Simulation summary

DFT (r2SCAN) gives Sc2FeCo5B2 (P4/mbm) a unit-cell volume (Z = 2) of 221.0 Å³.
PW91 gives LuSbO4 (P21212) (remark: doubtful: it relaxed to a cell whose proportions differ from the given one's by over 8%) a unit-cell volume (Z = 2) of 153.9 Å³.
DFT (r2SCAN) gives Y2InSbO7 (Imma) a unit-cell volume of 565.8 Å³ and a number of formula units Z of 4.
hybrid DFT (HSE06) gives ThGeSe (I4/mmm) a unit-cell volume of 287.1 Å³ and a number of atoms in the cell of 12.
r²SCAN+rVV10 gives Y3AlSb4 (P3m1) a unit-cell volume (Z = 10) of 2358 Å³.
PET-OMat-S (machine-learned potential) gives Sc2Te3 (Fddd) a unit-cell volume (Z = 16) of 2432 Å³.
vdW-DF3-opt2 gives La2AsI2 (R-3m) a unit-cell volume (hexagonal axes) of 533.4 Å³ and a number of atoms in the cell of 15.
r²SCAN+rVV10 predicts that Rb2RhSe2 (Immm) has a unit-cell volume (Z = 2) of 287.3 Å³ and a volume per atom of 28.73 Å³.
DFT-PBEsol predicts that TiRuIrSn (I-4m2) has a unit-cell volume of 122.8 Å³ and a number of atoms in the cell of 8.
PBEsol+D3 predicts that Rb4HCl3 (P4/mmm) has a unit-cell volume of 269.5 Å³ and a number of formula units Z of 1.
r²SCANh predicts that Cu2HgIn2S5 (Cm) has a unit-cell volume (Z = 2) of 441.4 Å³.
DFT (r2SCAN) gives CuHg2GaTe3S (Cm) a unit-cell volume of 459.7 Å³ and a number of atoms in the cell of 16.